Compound & Symmetry & Case & lab value & Functional & Result \\
\hline
Li4P2S6 & P-31m & - & - & HSE06 & formation energy -0.97 eV/atom \\
ilmenite-type TiSnO3 & R-3 & - & - & PBEsol & calculated least direct gap 1.52 eV \\
CuMg2AlSe4 & I-4 & - & - & r2SCANh & volume 23.8 Å³/atom \\
orthorhombic ZnCu$_{2}$O$_{3}$ & #22 & double counting: following, kelvin: 600 & - & PBEsol+DMFT at 600 K with no U on the anions, paramagnetic & paramagnet's gap by DMFT 0.0 eV; mass enhancement by DMFT 1.1; electronic heat capacity coefficient γ by DMFT, per formula unit 3.6 mJ/(mol K²); paramagnet's largest lasting local moment along one axis by DMFT 0.1 μB; largest instantaneous local moment along one axis by DMFT 0.60 μB \\
trigonal TlCdAs & #156 & - & - & r2SCAN & volume 28.5 Å³/atom \\
tetragonal CrSeI & #131 & transition: Curie & - & PBE linear response & Curie-Weiss temperature by linear response 367 K; magnon bandwidth by linear response 90 meV \\
wakefieldite (VYO$_{4}$) & - & - & density 4.22 g/cm³ (298 K) & r2SCAN & density 4.24 g/cm³; energy above competing phases -204 meV/atom; cohesive energy 6.65 eV/atom \\
RbCaSb & P4/nmm & - & - & the RPA on the volume (on PBEsol's orbitals) & volume by the RPA 39.92 Å³ per atom \\
monoclinic CsGeBr$_{2}$Cl & #8 & - & - & r2SCAN+rVV10 & volume 33.8 Å³/atom \\
orthorhombic PdCaSr & #62 & - & - & r2SCAN & share of sunlight that a flat surface absorbs 40 %; plasmonic quality −ε1/ε2 at 633 nm 0.92; reflectance at 633 nm 64 %; transmittance of daylight through a film 10 nm thick 48 % \\
monoclinic ZnCdOF$_{2}$ & #5 & - & - & rev-vdW-DF2 & formation energy -1.85 eV/atom \\
cubic ordered CaMg$_{0.75}$Hg$_{0.25}$ & #229 & - & - & r2SCAN & net magnetic moment 0.00 μB/atom \\